We ran Stillinger-Weber (force field) on ordered Cd0.375Zn0.625S0.75Te0.25 (P3m1) and found that its volume of the unit cell is 380.9 Å³ and its number of atoms in the cell is 16.
We ran DFT-PBE on MgCr2Se4 (Fd-3m) and found that its unit cell volume is 1245 Å³ and its number of formula units Z is 8.
When Mg2BiSbN4 (Pmn2_1) is calculated with DFT (r2SCAN), the unit cell volume is 241.3 Å³, the number of formula units Z is 2 and the volume per atom is 15.08 Å³.
When Pd3SeS5 (R3) is calculated with rev-vdW-DF2, the conventional cell volume (hexagonal axes, 27 atoms) is 476.0 Å³.
When alpha-lithium iron phosphate is calculated with DFT-PBE, the unit cell volume is 297.4 Å³, the number of formula units Z is 4 and the volume per atom is 10.62 Å³.
We ran DFT (r2SCAN) on Ba2PbZrO6 (P4/nbm) and found that its cell volume is 610.8 Å³, its number of atoms in the cell is 40 and its volume per atom is 15.27 Å³.
When MnIn15Te8S16 (Cm) is calculated with HSEsol, the volume of the conventional unit cell is 2479 Å³ and the number of atoms in the cell is 80.
When SrZn2Sb2 (P-3m1) is calculated with DFT-PBEsol, the volume of the unit cell is 132.3 Å³ and the number of formula units Z is 1.
We ran r2SCAN+rVV10 on TiSn2 (Fddd) and found that its unit-cell volume is 1060 Å³ and its number of atoms in the cell is 48.
When Ir2Si (Fm-3m) is calculated with DFT-PBEsol, the unit cell volume is 175.2 Å³ and the number of formula units Z is 4.
We ran r2SCAN+rVV10 on NaLiMg2As2 (P4/nmm) and found that its cell volume is 254.2 Å³ and its number of formula units Z is 2.
When HfZrTi2Pd4Cu4Zn4 (I-42m) is calculated with PET-OMat-S (machine-learned potential), the cell volume is 483.8 Å³ and the number of formula units Z is 2.